First-principles data

YScGa$_2$N$_4$ in P4mm, no. 99 / r2SCAN / unit cell volume (Z = 1): 92.60 Å³
Ni5GaP in P4/mmm / HSE06 / unit cell volume: 78.62 Å³ / number of formula units Z: 1
Na$_2$CdGeSe$_2$S$_2$ in C2, no. 5 / PBEsol / unit cell volume (16 atoms): 356.4 Å³ / volume per atom: 22.27 Å³
CoSbO2(PO4) in P1 / r2SCAN+U+rVV10 / unit cell volume (18 atoms): 202.7 Å³
CuAu-ordered InGaSb2 in P-4m2 / PBEsol / unit cell volume: 125.8 Å³ / number of formula units Z: 1 / volume per atom: 31.45 Å³
CuInS$_2$ (copper indium disulfide) in Pmn2$_1$, no. 31 / rev-vdW-DF2 / unit cell volume: 175.4 Å³ / number of formula units Z: 2
hexagonal trilithium phosphide in P6$_3$/mmc, no. 194 / PET-OMat-S (machine-learned potential) / unit cell volume: 116.9 Å³ / number of atoms in the cell: 8
CaMn$_2$P$_2$ in P-3m1, no. 164 / HSE06+D3 / unit cell volume: 96.70 Å³ / number of formula units Z: 1 / volume per atom: 19.34 Å³
Ta$_3$BC$_2$ in Cmcm, no. 63 / r2SCAN / unit cell volume: 269.3 Å³ / number of atoms in the cell: 24 / volume per atom: 11.22 Å³
face-centered cubic palladium / r2SCAN / unit cell volume (4 atoms): 59.92 Å³
ScPoBr in Pmmn, no. 59 / r2SCAN+D3(BJ) / unit cell volume (6 atoms): 190.0 Å³ / volume per atom: 31.66 Å³
Cs$_2$Rb$_2$HgBi$_2$ in R-3m, no. 166 / r2SCAN / unit cell volume (hexagonal axes, 21 atoms): 1161 Å³ / volume per atom: 55.30 Å³
zircon dysprosium orthovanadate / PBE / unit cell volume (24 atoms): 326.4 Å³
CdSiAsP in Cc, no. 9 / r2SCAN / unit cell volume (16 atoms): 359.8 Å³ / volume per atom: 22.49 Å³
Ba$_2$LaTaO$_6$ in C2/m, no. 12 / mBEEF / unit cell volume: 323.5 Å³ / number of atoms in the cell: 20
CSi$_2$N$_4$ in P2$_1$/m, no. 11 / PBEsol / unit cell volume (14 atoms): 126.0 Å³ / volume per atom: 9.003 Å³
La$_3$Pd$_2$B$_2$N$_3$ in I4/mmm, no. 139 / r2SCAN / unit cell volume: 306.0 Å³ / number of formula units Z: 2
NaCuMnTe2 in P3m1 / SevenNet-0 (machine-learned potential) / unit cell volume: 130.6 Å³ / number of atoms in the cell: 5 / volume per atom: 26.11 Å³
Al$_2$HfO$_5$ in Cmcm, no. 63 / r2SCAN / unit cell volume: 352.6 Å³ / number of atoms in the cell: 32
Cu2ZnSiSe4 in Pmn21 / PBEsol / unit cell volume: 333.4 Å³ / number of atoms in the cell: 16 / volume per atom: 20.84 Å³
As2SSe2 in R-3m / r2SCAN+D3(BJ) / unit cell volume (hexagonal axes): 330.2 Å³ / number of formula units Z: 3
zinc blende gallium(III) phosphide / PBE+D3(BJ) / unit cell volume (Z = 4): 165.3 Å³ / volume per atom: 20.66 Å³
Ta$_6$ZrC$_7$ in Immm, no. 71 / r2SCAN / unit cell volume (Z = 2): 317.5 Å³ / volume per atom: 11.34 Å³
GeSi2N4 in R3m / PBEsol / unit cell volume (hexagonal axes, 42 atoms): 370.6 Å³
C$_{22}$H$_{18}$N$_2$O$_4$ in P-1, no. 2 / r2SCAN+rVV10 / unit cell volume: 427.8 Å³ / number of formula units Z: 1 / volume per atom: 9.300 Å³
LaScNb$_2$O$_8$ in C2, no. 5 / PBE / unit cell volume: 304.5 Å³ / number of atoms in the cell: 24
Cu$_2$MoO$_4$ in Fd-3m, no. 227 / r2SCAN / unit cell volume (56 atoms): 632.4 Å³
TiZrBi in I4/mmm / WC / unit cell volume: 263.5 Å³ / number of formula units Z: 4
KNaYScTe$_4$ in P2/m, no. 10 / PBEsol / unit cell volume: 251.8 Å³ / number of atoms in the cell: 8
Sc$_3$RhAl$_3$Si$_2$ in P-62m, no. 189 / PBEsol / unit cell volume (9 atoms): 150.1 Å³
NaCu$_2$PSe$_4$ in I-42m, no. 121 / r2SCANh / unit cell volume (16 atoms): 357.2 Å³
Ni$_3$GeS$_4$ in C2, no. 5 / r2SCAN / unit cell volume (16 atoms): 273.4 Å³